Simulation summary

According to r2SCAN+rVV10, a vertical PtS2/InSe heterostructure of monolayers has an interlayer binding energy of 12.85 meV Å⁻², an interlayer separation of 3.319 Å and a dipole-induced potential step at the interface of 0.056 eV.

At the r2SCAN+rVV10 level, a vertical PtTeSe/WSe2 heterostructure of monolayers shows an interlayer binding energy of 16.23 meV Å⁻², an interlayer separation of 3.479 Å and a dipole-induced potential step at the interface of 0.15 eV.

At the r2SCAN+rVV10 level, a vertical PdS2/WSe2 heterostructure of monolayers shows an interlayer binding energy of 16.47 meV Å⁻², an interlayer separation of 3.301 Å and a dipole-induced potential step at the interface of 0.01 eV.

According to r2SCAN+rVV10, WSTe on Mo0.5W0.5S2 has an interlayer binding energy of 18.24 meV Å⁻², an interlayer separation of 3.70 Å and a dipole-induced potential step at the interface of -0.112 eV.

According to r2SCAN+rVV10, MoSe2 on WS2 has an interlayer binding energy of 17.5 meV Å⁻², an interlayer separation of 3.49 Å and a dipole-induced potential step at the interface of -0.0110 eV.

According to r2SCAN+rVV10, a vertical Sb2Te3/WSSe heterostructure of monolayers has an interlayer binding energy of 15.80 meV Å⁻², an interlayer separation of 3.62 Å and a dipole-induced potential step at the interface of 0.029 eV.

According to r2SCAN+rVV10, In2Se3-oct on GaS has an interlayer binding energy of 12.1 meV Å⁻², an interlayer separation of 3.65 Å and a dipole-induced potential step at the interface of 0.0933 eV.

At the r2SCAN+rVV10 level, a vertical MoTe2/phosphorene heterostructure of monolayers shows an interlayer binding energy of 18.92 meV Å⁻², an interlayer separation of 3.64 Å and a dipole-induced potential step at the interface of -0.124 eV.

According to r2SCAN+rVV10, a vertical HfSeS/GeSe heterostructure of monolayers has an interlayer binding energy of 17.14 meV Å⁻², an interlayer separation of 3.248 Å and a dipole-induced potential step at the interface of 0.132 eV.